With DFT-r2SCAN, we obtain for triclinic Sr$_6$Nb$_2$O$_{11}$ (space group P1) (remark: signs depend on the cell's orientation) a SHG coefficient d$_{22}$ of 0.75 pm/V, a SHG coefficient d$_{23}$ of -0.72 pm/V, a SHG coefficient d$_{11}$ of 0.32 pm/V, a SHG coefficient d$_{16}$ of 0.24 pm/V, a SHG coefficient d$_{12}$ of 0.23 pm/V and a SHG coefficient d$_{32}$ of -0.22 pm/V.